DFT results

Compound & Symmetry & System & Functional & Δμ_tot [Bohr magnetons] \\
\hline
InTeO3Cl & P21/c & neutral Te vacancy defect (Vac_Te), Te-rich regime & r²SCAN+rVV10 & 0.0 \\
C3H9F6N3O2V2 & P2221 & neutral O vacancy defect (Va_O), O-rich regime & r²SCAN+U+rVV10 & 2 \\
perovskite SrHfS3 & Pnma & neutral Sr vacancy, Sr-rich & DFT-r2SCAN & 0.0 \\
SnZn2GeN4 & I-4 & neutral Sn vacancy defect (Vac_Sn), Sn-rich regime & DFT-r2SCAN & 0.0 \\
MnSiO3 & P21/c & neutral Mn vacancy, site 4e at 0.25 0.01 0.48, Mn-rich & r²SCAN+U & 3 \\
cubic SnBaO3 & Pm-3m & neutral Sn vacancy defect (Vac_Sn), Sn-rich regime & DFT-r2SCAN & 0.0 \\
V4Fe2O13 & P21/c & neutral O vacancy defect (Va_O), Wyckoff position 4e at (0.14, 0.14, 0.41), O-rich limit & r²SCAN+U & 2 \\
Ca5Ge2N6 & C2/m & neutral Ge vacancy, site 4i at 0.34 0 0.92, Ge-rich & DFT-r2SCAN & 0.0 \\
Ni2SiO4 olivine & - & neutral O vacancy defect (Vac_O), O-rich growth conditions, 4c site at fractional coordinates (0.06, 0.25, 0.72) & r²SCAN+U & 0.0 \\
Mo2ZnO4 & Fd-3m & neutral Zn vacancy defect (Vac_Zn), Zn-rich regime & r²SCAN+U & 2 \\
Mg3VO4 & Cmmm & neutral Mg vacancy, site 4f at 0.25 0.25 0.5, Mg-rich & r²SCAN+U & 2 \\
G-type La2Si2O7 & - & neutral Si vacancy defect (Vac_Si), Wyckoff position 4e at (0.41, 0.51, 0.68), Si-rich limit & DFT-r2SCAN & 0.0 \\